formula	space group	method	remark	result
Nb2Cu2O7	C2/m, monoclinic	DFT (PBEsol)	-	conventional cell volume (22 atoms) 293.0 Å³
Zn2AlSiP4	I-42m	DFT (r2SCAN)	-	conventional cell volume (16 atoms) 312.3 Å³
ZnRh2Sr2	Immm, orthorhombic	DFT (r2SCAN)	-	conventional cell volume 224.2 Å³; number of atoms in the cell 10
Ni2LaSi2	I4/mmm, tetragonal	hybrid DFT (HSE06)	-	conventional cell volume (Z = 2) 161.7 Å³; volume per atom 16.17 Å³
LiGeN2	Pna2_1, orthorhombic	hybrid DFT (HSE06)	-	conventional cell volume 187.4 Å³; number of formula units Z 4
Sc2MnO	R3m, rhombohedral	SevenNet-l3i5 (machine-learned potential)	doubtful: it relaxed to a cell whose proportions differ from the given one's by over 8%	conventional cell volume (hexagonal axes, 12 atoms) 220.6 Å³
AlGa2PAs2	P3m1, trigonal	MACE-MPA-0 (machine-learned potential)	-	conventional cell volume (Z = 2) 271.2 Å³
In5P4As	I-4	PET-OMat-S (machine-learned potential)	-	conventional cell volume (20 atoms) 541.1 Å³; volume per atom 27.06 Å³
Sc2PSb	C2/m, monoclinic	r2SCAN+SOC	-	conventional cell volume 174.9 Å³; number of formula units Z 2
PtRuGe2Si2	R-3m, rhombohedral	DFT (r2SCAN)	-	conventional cell volume (hexagonal axes) 295.1 Å³; number of formula units Z 3
CaMgAgY	F-43m	DFT (r2SCAN)	-	conventional cell volume 420.6 Å³; number of atoms in the cell 16; volume per atom 26.29 Å³
hexagonal RuZrP	-	DFT (LDA)	-	conventional cell volume 133.0 Å³; number of atoms in the cell 9
CrAlSe3	Cmc21	rVV10	-	conventional cell volume (Z = 4) 460.9 Å³
BiZnBaSb	I4/mmm, tetragonal	r2SCAN+rVV10	-	conventional cell volume (16 atoms) 492.0 Å³; volume per atom 30.75 Å³
Rh2Ni6Mo	P-31m, trigonal	DFT (PBE)	-	conventional cell volume 110.6 Å³; number of atoms in the cell 9; volume per atom 12.29 Å³
LaLuCu2O2Se2	P4mm	DFT (PBEsol)	-	conventional cell volume 131.0 Å³; number of formula units Z 1
wurtz-stannite CdAg2SiS4	-	DFT (r2SCAN)	-	conventional cell volume (Z = 2) 356.0 Å³
Zn3BeS4	P-4m2, tetragonal	DFT (r2SCAN)	-	conventional cell volume 145.7 Å³; number of formula units Z 1
Rh4CdZnO8	F-43m, cubic	DFT (PBE)	-	conventional cell volume 673.1 Å³; number of atoms in the cell 56
HfW3N4	C2/m	DFT (PBEsol)	-	conventional cell volume (16 atoms) 165.0 Å³
SrS2O6	R3, rhombohedral	HSE06+D3	-	conventional cell volume (hexagonal axes) 512.9 Å³; number of atoms in the cell 27
AlZn2	Immm, orthorhombic	PET-MAD-S 1.6 (machine-learned potential)	-	conventional cell volume (6 atoms) 89.94 Å³
AgTeI	P4_1, tetragonal	r2SCAN+rVV10	-	conventional cell volume 403.8 Å³; number of atoms in the cell 12
BaCs2Sb	F-43m, cubic	DFT (r2SCAN)	-	conventional cell volume (Z = 4) 693.4 Å³